With r2SCAN+rVV10, we obtain for cobalt iron chloride (Co2Fe3Cl14) (P1) (remark: the magnetic order is undecided) a magnetic moment of 0.00 μB/formula unit. With DFT-PBEsol, we obtain for monoclinic CeNbO4 a net moment per formula unit of 1.00 μB. Calculations on strontium tungsten germanide (SrW4Ge) (I4/mmm) with DFT-r2SCAN yield a total magnetic moment of 0.00 μB/formula unit. Calculations on GaCrS3 (Fddd) with DFT-PBE yield a magnetic moment of 0.00 μB per formula unit. With r2SCAN+rVV10, we obtain for barium ruthenium phosphide (BaRuP) (P4/nmm) a magnetic moment per formula unit of 0.00 μB. With DFT-PBEsol, we obtain for nickel niobium oxide (NiNb2O6) (P-1) a total spin moment of 2.00 μB per formula unit. With DFT-r2SCAN, we obtain for Sc9Ni5Ge8 (Immm) a total spin moment of 0.00 μB/formula unit. With DFT-r2SCAN, we obtain for Ru2NbO6 (Cmmm) (remark: the magnetic order is undecided) a total spin moment of 0.00 μB per formula unit. With r2SCAN+U, we obtain for InV2O5 (Cmcm) (remark: the magnetic order is undecided) a total spin moment of 3.00 μB/formula unit. With r2SCAN+rVV10, we obtain for silver technetium bromide (AgTcBr5) (C2/c) a magnetic moment per formula unit of 0.00 μB. Calculations on the Mg-Pt-Bi compound MgPt2Bi3 (R3m) with DFT-r2SCAN yield a magnetic moment per formula unit of 0.00 μB. With DFT-PBEsol, we obtain for MnRuRhGe (F-43m) (remark: other calculations of this phase find no net moment) a net magnetic moment of 4.02 μB/formula unit. Calculations on BaP2N4 (Imm2) with DFT-r2SCAN yield a total spin moment of 0.00 μB/formula unit. Calculations on Gd2NCl3 (P-1) with DFT-r2SCAN (remark: the magnetic order is undecided) yield a net moment per formula unit of 0.00 μB. With DFT-r2SCAN, we obtain for CuZnP2O7 (C2) (remark: other calculations of this phase find no net moment) a magnetic moment per formula unit of 1.00 μB. With r2SCAN+rVV10, we obtain for barium indium oxide (Ba12In3O4) (Im-3) a net magnetic moment of 0.00 μB per formula unit. Calculations on sodium tantalum nickel antimonide (NaTaNi2Sb2) (R3m) with DFT-PBEsol yield a total magnetic moment per formula unit of 0.00 μB. Calculations on the Fe-Sn compound Fe5Sn (P4/mmm) with DFT (LDA) (remark: another spin order may be lower) yield a magnetic moment of 12.00 μB per formula unit. With r2SCAN+rVV10, we obtain for Na2Si4O9 (P-421m) a magnetic moment of 0.00 μB per formula unit. With r2SCAN+rVV10, we obtain for beryllium nickel oxide (BeNi2O5) (P3m1) a total magnetic moment of 0.00 μB per formula unit. With DFT-r2SCAN, we obtain for CsMnSbSe4 (I-4) a total spin moment per formula unit of 0.00 μB. Calculations on potassium lithium mercury sulfide (K4Li2Hg2S5) (Imm2) with r2SCAN+rVV10 yield a magnetic moment of 0.00 μB per formula unit. With r2SCANh, we obtain for CuTaWO6 (P-421m) a total spin moment per formula unit of 0.00 μB. Calculations on palladium gallium aluminum antimonide (PdGa7Al8Sb16) (P1) with DFT-PBEsol yield a total magnetic moment per formula unit of 0.00 Bohr magnetons.